the Boltzmann equation for a metal (on r2SCAN's electron-phonon coupling, with PBEsol's spin-orbit correction) run on Ti2SbP (No. 194) finished: electron λ_mfp(300 K) = 11.3 nm, resistivity due to electron-phonon scattering at room temperature = 34.81 μΩ-cm, ρ(300 K) for 8 nm × 8 nm wire (r2SCAN, SOC-corrected where applicable) = 76.5 μΩ-cm, Drude relaxation time at room temperature (r2SCAN, with any spin-orbit correction) = 30.2 fs, r2SCAN electrical resistivity anisotropy ratio (max/min, including any SOC correction) = 1.08, r2SCAN electron-phonon resistivity at room temperature in the lowest-resistivity direction, including any SOC correction = 33.00 μΩ-cm
phonons alone in PBEsol, at 300 K run on Ti3GeO (No. 63) finished: electron λ_mfp(300 K) = 3.8 nm